Computed values

When ScPd₂Si₂ (P4/nmm, tetragonal) is calculated with r2SCAN, the lightness (L*) is 75, the a* is 3, the CIELAB b* is 0.00 and the CIELAB chroma C* is 3.
We ran r2SCAN on TiMnRuGe (I4̄m2, tetragonal) and found that its net spin moment is 0.00 μB/atom.
We ran r2SCAN on La_{Y} in MgYSc₂Zn₄ (R3̄m, rhombohedral) (25% La substitution) and found that its a-axis length is 4.704 Å, its lattice constant c is 24.55 Å, its average distance from the dopant site to its 8 nearest neighbors is 3.067 Å and its relative change in volume per atom is 1.815 %.
We ran r2SCAN on TiMn₂Ga₄ (I4/mmm, tetragonal) and found that its Ti 3d projected DOS at the Fermi level (states/eV per Ti atom) is 0.94, its Mn 3d projected DOS at the Fermi level (states/eV per Mn atom) is 0.69, its Ga 4s projected DOS at the Fermi level (states/eV per Ga atom) is 0.013 and its Ga 4p projected DOS at the Fermi level (states/eV per Ga atom) is 0.15.
We ran r2SCAN on BaPd₂SnSb (P2₁/m, monoclinic) and found that its calculated electronic band gap E_g with SOC included is 0.00 eV.
When CuCoP₂O₇ (P1, triclinic) is calculated with r2SCAN+U, the formation energy relative to the convex hull is 25 meV/atom and the crystallographic density D_x is 4.08 g cm⁻³.
We ran PET-OMat-S (machine-learned potential) on Fe_{Sn} (site 1 of 2) in tin disulfide (SnS₂) (R3̄m, rhombohedral) (1/12 substitution) (remark: doubtful: it includes the strain energy of another functional's geometry) and found that its substitutional energy is 0.63 eV.
When an Ag(111)/Ga₂O₃(011̄2) (corundum structure) stack is calculated with r2SCAN+rVV10, the interface distance d_int is 2.20 Å.
We ran HSE06 on AgIn3As2Se2 (P-4m2) and found that its calculated minimum vertical gap between the valence and conduction bands is 0.45 eV and its calculated electronic band gap E_g with SOC included is 0.36 eV.
When ordered MoSe₀.₅Te₁.₅ (Pm, monoclinic) is calculated with r2SCAN+rVV10, the volume per atom is 25.2 A^3/atom.
When a sheet of Hf2ZrTiSe8 (C2/m) (3 layers) is calculated with PET-OMAD-S+D3(BJ) (machine-learned potential), the cleavage energy E_cl is 0.82 J/m^2.
When LaAuS2 (P21/m) is calculated with HSE06, the calculated band gap is 1.73 eV.